Simulation summary

## Fe₈MgCa₄O₁₇ (#5)
r²SCAN+U results
remark: the magnetic order is undecided
net moment per formula unit: 10.00 μB

## Ni₃CoFe₄ (#99)
GGA-PBEsol results
remark: another spin order may be lower
magnetic moment: 13.08 μB/formula unit

## Ta₄MgLiO₁₂ (#109)
r²SCAN results
magnetic moment: 0.00 μB per formula unit

## YCu2Si2 (I4/mmm)
GGA-PBEsol results
net moment: 0.00 μB/formula unit

## MgCu2-type Mo₂Hf
r²SCAN results
net magnetic moment: 0.00 μB/formula unit

## Zn₃Hf (#194)
r²SCAN results
total magnetic moment: 0.00 μB per formula unit

## MnCuZnGa (Pmmm)
r²SCAN results
net moment: 0.00 μB/formula unit

## Sn₂Al₃MnY₃ (#189)
GGA-PBEsol results
remark: another spin order may be lower
total magnetization per formula unit: 1.68 μ_B

## CeBr₃ (#176)
r²SCAN+U results
net magnetic moment: 1.0 μB per formula unit

## Hf3Zr3W4N6S8Cl4F2 (P3)
r²SCAN results
net moment per formula unit: 0.00 μB

## Al₆Cu₃Co (#156)
r²SCAN results
magnetic moment: 0.00 μB per formula unit

## MoRu4Ge3 (I4/mmm)
r²SCAN results
remark: another spin order may be lower
net magnetisation: 1.72 μB per formula unit

## MnThGe₃ (#107)
r²SCAN results
magnetic moment per formula unit: 1.43 μB

## Ga₆MoNb (#123)
r²SCAN+rVV10 results
total magnetization per formula unit: 0.83 μ_B

## ScBiO₄ (#13)
r²SCAN+rVV10 results
total spin moment: 0.00 μB per formula unit

## WCl₄ (#12)
r²SCAN+rVV10 results
magnetic moment: 0.00 μB per formula unit